Compound  Symmetry  System  Method  Remark  Result
NbCo9Al2  P4/mmm  -  r2SCAN  -  zz component of the Nb electric-field-gradient tensor in its principal axis system 1.22 ×10²¹ V/m²; asymmetry parameter of the electric field gradient at Nb 0.00; magnitude of the Nb quadrupole coupling constant 9.42 MHz; highest zero-field quadrupole resonance frequency of the Nb nuclei 1.57 MHz; zz component of the Al electric-field-gradient tensor in its principal axis system -0.34 ×10²¹ V/m²; asymmetry parameter of the electric field gradient at Al 0.00
tetragonal ZnSnAs2(110)/tetragonal CdGeAs2(110)  -  -  r²SCAN+rVV10 with dielectric-dependent hybrid r²SCAN band edges  not checked against measurements  barrier height for holes going from ZnSnAs2 to CdGeAs2 0.06 eV; barrier height for electrons going from CdGeAs2 to ZnSnAs2 0.23 eV
CaIn2  P6_3/mmc  -  r2SCAN  -  ε2 at 3 eV excluding the intraband (Drude) term 15; ε2 at 5 eV excluding the intraband (Drude) term 3.5
BrO4Y3  Cmcm  Br_i, Δμ at the growth limit of lowest defect ΔHf  r²SCAN with HSE06 band edges  -  energy of defect formation with the Fermi level at the gap centre 2.16 eV
As3CoCr2V  C2/m  -  r²SCAN+rVV10  -  E_form -0.40 eV/atom
MgAl2O4  Cmcm  C substituting for O (next to 3 Al), 1 in 24  HSE06  -  calculated largest gap near EF 2.403 eV; calculated HOMO-LUMO gap 2.403 eV; total spin moment ms of the cell 2 μB; largest on-site spin moment 1.065 μB
hexagonal Ba4Ta2O9(0001)/orthorhombic CsO(011) interface  -  -  r²SCAN+rVV10  -  interface separation energy 0.66 J/m^2; smallest cross-interface atomic separation 2.65 Å; dipole potential step across the interface 0.65 eV
Cu2InMnS4  I-42m  -  r2SCAN  -  shear modulus of elasticity 20.6 GPa; E-modulus 56.4 GPa; negative ratio of transverse to axial strain 0.37; calculated density 4.39 g/cm^3; hydrostatic bulk modulus 71.9 GPa; universal anisotropy index (5G_V/GR + KV/KR − 6) 1.3
Ge6La11Pd4  C2/m  -  r2SCAN  -  nearest-neighbour bond length d(Pd–Ge) 2.63 Å; nearest-neighbour bond length d(La–Pd) 2.93 Å; nearest-neighbour bond length d(La–Ge) 3.12 Å
H5KMn2  Cmmm  -  r2SCAN  -  magnetic moment per atom 0.00 μB/atom
Mg3N2  R-3m  -  r2SCAN  -  magnetic moment per atom 0.00 μB/atom
BrF3O2Ru2  C2  -  r²SCAN+rVV10  -  E_form -1.43 eV/atom
Al2Au2Ca  I4/mmm  -  r2SCAN  -  ħω_p (intraband, unscreened) 6.31 eV; lowest of the three principal unscreened plasma energies 5.38 eV; position of the lowest plasmon resonance 8.44 eV; Q_LSP (−ε′/ε″) at 633 nm 1.2; solar absorptance of an opaque sample 28 %; T_lum (film thickness 10 nm) 35 %
LiCaCrF6  P-31c  at 300 K  r²SCAN+U  -  lattice thermal conductivity (kL) 4.1 W/m·K; κL (isotopically pure) 4.1 W/m·K; polycrystalline lattice thermal conductivity (100 nm grain size) 3.3 W/m·K; phononic thermal diffusivity 1.5 mm²/s; constant-volume volumetric heat capacity ρc_v 2.80 MJ/(m³ K); Cv-weighted anharmonic phonon linewidth as % of frequency 3.7
BaMgSe6Sn2  P-31m  -  r2SCAN  -  calculated density 4.75 g/cm^3; energy relative to the most stable decomposition products 40 meV atom⁻¹; atomization energy per atom 3.55 eV/atom
Ag2La3Mg7  R-3m  -  r2SCAN  -  real part of the dielectric constant at a wavelength of 633 nm -12; imaginary permittivity ε″ at 633 nm 17